Calculated properties

compound	space group	case	method	result
CuPt$_{2}$Pd$_{2}$	Immm, no. 71	-	r²SCAN	site-resolved magnetic moment (Pd) 0.24 μ_B; site-resolved magnetic moment (Pt) 0.18 μ_B; site-resolved magnetic moment (Cu) 0.05 μ_B
NiCu$_{4}$Si$_{2}$S$_{7}$	P1, no. 1	($\bar{1}$11) face, Cu-terminated, with S and SiS beneath, from the bulk band edges	r²SCAN	surface electron affinity (EA) 5.27 eV
Pt$_{4}$Pd$_{3}$Cr	I4/mmm, no. 139	-	r²SCAN	Fermi-level density of states g(E$_{F}$) in the presence of SOC 1.28 per eV per atom
CsCeI4	C2/c	-	r²SCAN+U	magnetization 0.040 T